MgZn2S3 (magnesium zinc sulfide) [Cmc2_1, #36]
functional: HSE06
calculated minimum direct band gap: 3.84 eV